Simulation summary

1. Ca₃CoAl₄O₁₀ (space group Pca2₁): r²SCAN+U energy above hull 10 meV/atom, density 3.23 g/cm³
2. Cs₄Hf₃Se₁₄ (space group C2/c): r²SCAN+rVV10 energy above hull 0.0 meV/atom, cohesive energy 4.11 eV/atom, density 5.42 g/cm³, formation energy with spin-orbit coupling -1.200 eV/atom
3. BaH4I2O10·2H2O (space group C2/c): DFT-r2SCAN energy above hull 48 meV/atom, cohesive energy 3.44 eV/atom, density 4.09 g/cm³, formation energy with spin-orbit coupling -0.938 eV/atom
4. Zr2Pd2SnGe (space group Pm): DFT-r2SCAN energy above hull 64 meV/atom, cohesive energy 5.30 eV/atom, density 7.98 g/cm³, formation energy with spin-orbit coupling -0.843 eV/atom
5. Na₃CrSiO₄(CO₃) (space group P2₁/m): r²SCAN+U energy above hull 16 meV/atom, density 3.05 g/cm³
6. KS₆Br (space group P-1): r²SCAN+rVV10 energy above hull 64 meV/atom, cohesive energy 3.04 eV/atom, density 2.27 g/cm³
7. C15H12ClN5O (space group P21): r²SCAN+rVV10 energy above hull 305 meV/atom, cohesive energy 5.07 eV/atom, density 1.53 g/cm³
8. C₅H₁₃N₃O₄S (space group P-1): r²SCAN+rVV10 energy above hull 96 meV/atom, cohesive energy 4.29 eV/atom, density 1.53 g/cm³
9. Cs₂KCl₃ (space group P-3m1): r²SCAN+rVV10 energy above hull 37 meV/atom, cohesive energy 3.36 eV/atom, density 3.04 g/cm³
10. Ge(PO₄)F (space group Pnma): DFT-r2SCAN energy above hull 0.0 meV/atom, cohesive energy 5.01 eV/atom, density 4.04 g/cm³
11. K₂NaPbF₈ (space group P2/m): DFT-r2SCAN energy above hull 52 meV/atom, cohesive energy 3.47 eV/atom, density 3.95 g/cm³, formation energy with spin-orbit coupling -2.394 eV/atom
12. CsRbCdH₄ (space group Cmcm): DFT-r2SCAN energy above hull 41 meV/atom, cohesive energy 1.90 eV/atom, density 3.35 g/cm³
13. Cu₂V₂O₇ (space group C2/c): DFT-r2SCAN energy above hull 54 meV/atom, cohesive energy 5.20 eV/atom, density 4.26 g/cm³ [measured: density 3.86 g/cm³ (β (ziesite), measured specific gravity, synthetic)]
14. Cs₃PrPm₂S₆ (space group C2/m): r²SCAN+rVV10 (remark: 4f levels left out) energy above hull 3 meV/atom, density 4.60 g/cm³
15. BaScNpO6 (space group P-31c): DFT-r2SCAN energy above hull 76 meV/atom, cohesive energy 6.24 eV/atom, density 5.69 g/cm³, formation energy with spin-orbit coupling -3.233 eV/atom
16. La₄MnOS₆ (space group P6₃mc): DFT-r2SCAN energy above hull 15 meV/atom, cohesive energy 5.77 eV/atom, density 5.06 g/cm³